1. GaAlO2 [R-3m]: r2SCAN+SOC (remark: The undoped crystal's own electrons and holes change the coefficient by 10 μV/K or more up to 10¹⁹ per cm³ at 300 K, up to 10²⁰ at 600 K and up to 10²⁰ at 900 K, and the second set's often at heavier doping and lower temperature too. Those values hang on the overlap, and on giving electrons and holes the same relaxation time. r2SCAN can close a real gap. HSE06 gives these bands a gap of 0.08 eV) Seebeck coefficient S_a of the undoped material at room temperature 80 μV K⁻¹, Seebeck coefficient S_a of the undoped material at 600 K 64 μV K⁻¹, Seebeck coefficient S_a of the undoped material at 900 K 41 μV K⁻¹, S_c (undoped, 300 K) -156 μV K⁻¹, S_c (undoped, 600 K) -209 μV K⁻¹, S_c (undoped, 900 K) -228 μV K⁻¹
2. BaAg2SnSe2S2 [C2]: r2SCAN+SOC (remark: The undoped crystal's own electrons and holes change the coefficient by 10 μV/K or more up to 10¹⁸ per cm³ at 900 K, and the second set's often at heavier doping and lower temperature too. Those values hang on the gap, and on giving electrons and holes the same relaxation time. r2SCAN usually makes a gap too narrow. HSE06 gives these bands a gap of 1.10 eV) 300 K thermoelectric power (TEP) without doping -182 μV K⁻¹, 600 K thermoelectric power (TEP) without doping -89 μV K⁻¹, 900 K thermoelectric power (TEP) without doping -32 μV K⁻¹
3. TeSe2 [C2]: HSE06+SOC intrinsic Seebeck coefficient along the direction of highest electrical conductivity at 600 K -62 μV K⁻¹, intrinsic Seebeck coefficient along the direction of highest electrical conductivity at 900 K 74 μV K⁻¹, Seebeck coeff. (intrinsic, 2nd most conductive direction, 600 K) -153 μV K⁻¹, Seebeck coeff. (intrinsic, 2nd most conductive direction, 900 K) -34 μV K⁻¹, Seebeck coefficient S of the undoped material at 600 K along the principal axis of lowest conductivity -172 μV K⁻¹, Seebeck coefficient S of the undoped material at 900 K along the principal axis of lowest conductivity -45 μV K⁻¹
4. SrAg2O4 [I41/a]: r2SCAN+SOC (remark: The undoped crystal's own electrons and holes change the coefficient by 10 μV/K or more up to 10¹⁹ per cm³ at 900 K, and the second set's often at heavier doping and lower temperature too. Those values hang on the gap, and on giving electrons and holes the same relaxation time. r2SCAN usually makes a gap too narrow. HSE06 gives these bands a gap of 2.47 eV; The holes are so heavy that they may hop rather than move in bands, which the calculation assumes) Seebeck coefficient S_a of the undoped material at 900 K -336 μV K⁻¹, S_c (undoped, 900 K) -169 μV K⁻¹